1. PbUO4 (Pbcm), interstitial H: HSE (+1/0) defect level above the top of the valence band 1.71 eV, (+1/0) defect level below the bottom of the conduction band 1.43 eV
2. Mo3CrRh11Pt (Amm2, No. 38): r²SCAN maximum local moment m_max 2.66 μ_B, lowest energy among non-FM spin configurations, referenced to FM -4 meV per magnetic atom
3. lithium azide (LiN3) (C2/m): PET-OMat-S (machine-learned potential) volume 11.1 Å3/atom
4. FeInHf2O6 (P-1, No. 2): r2SCAN+U (remark: the magnetic order is undecided) maximum local moment m_max 3.44 μ_B, saturation magnetic polarisation Js 0.32 T, lowest energy among non-FM spin configurations, referenced to FM 0.0 meV per magnetic atom
5. Ca5Mg6 (C2/m, No. 12): r²SCAN bare intraband plasma frequency ħω_p 3.89 eV, minimum Drude plasma frequency over polarization directions 3.67 eV, lowest plasmon frequency 9.68 eV, plasmonic quality factor −ε1/ε2 at 633 nm 1.6, fraction of incident sunlight absorbed by an opaque specimen 23 %, luminous transmittance of a 10 nm thick film 44 %
6. PdGa2Sn (P21/m): r²SCAN mean Pd Bader volume 19.5 Å^3, mean Ga Bader volume 16.7 Å^3, mean Sn Bader volume 21.6 Å^3
7. baddeleyite-type HfO2, complex formed by tungsten on the hafnium site and tin on the hafnium site: PBE0 pairing energy (energy cost of separating the pair) for Sn_Hf^{×} + W_Hf^{••} → (Sn_Hf–W_Hf)^{••} 0.25 eV, pairing energy (energy cost of separating the pair) for Sn_Hf^{×} + W_Hf^{•} → (Sn_Hf–W_Hf)^{•} 0.11 eV, pairing energy (energy cost of separating the pair) for Sn_Hf^{×} + W_Hf^{×} → (Sn_Hf–W_Hf)^{×} 0.05 eV, pairing energy (energy cost of separating the pair) for Sn_Hf′′ + W_Hf^{×} → (Sn_Hf–W_Hf)′′ 0.15 eV, pairing energy (energy cost of separating the pair) for Sn_Hf′′ + W_Hf′ → (Sn_Hf–W_Hf)′′′ -0.38 eV
8. CaAgGa2 (Pnma, No. 62): r²SCAN compression modulus 66 GPa
9. Li2YPuS4 (P2/m, No. 10): r²SCAN absolute local spin moment on Pu including SOC 4.51 μ_B, spin contribution to the total magnetic moment with SOC 4.84 μB per formula unit
10. Pt3Se4Te2, bismuth on the platinum site (next to 3 Se and 3 Te) in a sheet, 1 out of 9: TM (remark: doubtful) electron affinity 4.71 eV
11. Cs2Hf2Ge3Ta2O16 (Cmm2, No. 35): r2SCANh calculated minimum direct band gap 5.93 eV, ρ 4.38 g cm⁻³, signed distance to the hull of all other phases (positive above) 48 meV per atom
12. Sr2Ni12Ge7 (P-6, No. 174): r²SCAN Ni–Ge nearest-neighbor distance 2.28 angstrom, Sr–Ge nearest-neighbor distance 3.09 angstrom, Sr–Ni nearest-neighbor distance 3.09 angstrom
13. Ti7Co (Im-3m, No. 229): GGA-PBEsol (remark: without LO-TO splitting) top zone-centre optical mode 255 cm⁻¹
14. VTe2 (P-3m1, No. 164): LDA (VWN) net magnetization 0.35 Bohr magnetons per atom
15. Na2Al2SnS6 (C2/m, No. 12): r2SCAN shifted to the HSE06 gap direct-transition absorption onset at α = 1 × 10⁴ cm⁻¹ 3.29 eV, calculated onset–gap separation (E_onset − E_gap) 0.66 eV, direct-transition absorption onset at α = 10 × 10⁴ cm⁻¹ 3.55 eV, linear absorption coefficient (direct transitions, 589 nm) 0.00 per μm, ideal solar cell efficiency for a 0.5 μm thick absorber with direct absorption only 2.8 %
16. MgCr3Am4O12 (P-1, No. 2): r2SCAN+U formation enthalpy -2.94 eV atom⁻¹
17. ZnSiAs2 (R3m, No. 160), -2% biaxial strain parallel to (11-20): r²SCAN (remark: without LO-TO splitting) top zone-centre optical mode 450 cm⁻¹
18. Li3ScCd4 (P4/mmm, No. 123): r²SCAN formation enthalpy -0.26 eV atom⁻¹
19. SrHfTe3 (C2/m, No. 12): r2SCAN+rVV10 mean Sr Bader volume 20.3 Å^3, mean Hf Bader volume 15.2 Å^3, mean Te Bader volume 48.1 Å^3
20. NaIF4 (I4/mcm): HSE calculated band-gap energy 4.30 eV
21. FeCo (Imma, No. 74): r²SCAN density of states at the Fermi level 0.46 per eV per atom
22. Na2PbCdCl6 (R3, No. 146): GGA-PBEsol (remark: without LO-TO splitting) top zone-centre optical mode 246 cm⁻¹
23. MgZnO2 (I4_1/amd, No. 141): r²SCAN lattice parameter along the a axis 4.228 angstrom, c lattice constant 8.517 angstrom, ρ 5.309 g cm⁻³, mean nearest-neighbor separation 2.096 angstrom
24. Ca5Ir3O12 (P-62m), at 300 K: r²SCAN heat-carrier mean free path (median) 28 nm, median velocity of the phonons responsible for heat conduction 3.1 km s⁻¹, median lifetime of heat-carrying phonons 8.8 ps
25. Pt8Ga (I4/mmm, No. 139): GGA-PBEsol (remark: without LO-TO splitting) top zone-centre optical mode 182 cm⁻¹
26. MgNi6As3P (P-6m2, No. 187): r2SCAN-L electronic density of states near the Fermi level (within about 0.4 eV) 0.574 states/eV per atom
27. MgInMoF6 (P-31c, No. 163): r2SCAN+U (remark: without LO-TO splitting) top zone-centre optical mode 536 cm⁻¹
28. Bi3GaSe6 (Cmc2_1, No. 36): r2SCAN+rVV10 electric field gradient Vzz at Ga -3.20 ×10²¹ V/m², quadrupole asymmetry parameter for gallium 0.07, unsigned quadrupole coupling constant (QCC) of Ga 13.2 MHz, frequency of the uppermost Ga NQR line 6.62 MHz
29. LaMn2C3 (Cmcm, No. 63): r²SCAN net magnetization 0.00 Bohr magnetons per atom
30. Ca2Ta2O7 (C2/m), Ta on Ca's site: DD-RSH-CAM (remark: further charges may be stable) (+3/+2) defect level above the top of the valence band 4.92 eV, (+3/+2) defect level below the bottom of the conduction band 3.46 eV, (+2/0) defect level above the top of the valence band 6.59 eV, (+2/0) defect level below the bottom of the conduction band 1.79 eV, (0/-1) defect level above the top of the valence band 6.90 eV, (0/-1) defect level below the bottom of the conduction band 1.47 eV
31. RhPS4 (P-1), holes: HSE06 + SOC Seebeck coefficient (1e+18 cm⁻³ doping, 300 K) 647 μV K⁻¹, Seebeck coefficient (1e+19 cm⁻³ doping, 300 K) 450 μV K⁻¹, Seebeck coefficient (1e+20 cm⁻³ doping, 300 K) 258 μV K⁻¹, Seebeck coefficient (1e+21 cm⁻³ doping, 300 K) 100 μV K⁻¹
32. amorphous Hf86La14 oxide: r2SCAN+rVV10 (remark: a learned potential made the glass) harmonic heat capacity at 100 K 0.120 J/(g K), harmonic heat capacity at 150 K 0.176 J/(g K), harmonic heat capacity at 200 K 0.220 J/(g K), harmonic heat capacity at 250 K 0.252 J/(g K), harmonic heat capacity at 300 K 0.276 J/(g K), harmonic heat capacity at 400 K 0.305 J/(g K)